Computed values

Cr2SeSCl2 [Pmm2] by r2SCAN+rVV10 -> in-plane hole effective mass 0.41 m_0, hole density-of-states effective mass 1.3 m_0, valence-band effective DOS at 300 K 3.9e+19 cm⁻³, valence-band separation E_v1 − E_v2 within the VBM spin channel 0.12 eV, separation of the valence-band edges of the two spin channels 0.01 eV
CrOF [Cmcm] by r2SCAN+U+rVV10 -> in-plane hole effective mass 1.1 m_0, hole density-of-states effective mass 2.4 m_0, valence-band effective DOS at 300 K 9.5e+19 cm⁻³, valence-band separation E_v1 − E_v2 within the VBM spin channel 0.64 eV, separation of the valence-band edges of the two spin channels 2.07 eV
VBr3 [P-1] by r2SCAN+U+rVV10 -> in-plane hole effective mass 2.1 m_0, hole density-of-states effective mass 2.4 m_0, valence-band effective DOS at 300 K 9.2e+19 cm⁻³, valence-band separation E_v1 − E_v2 within the VBM spin channel 0.19 eV, separation of the valence-band edges of the two spin channels 0.67 eV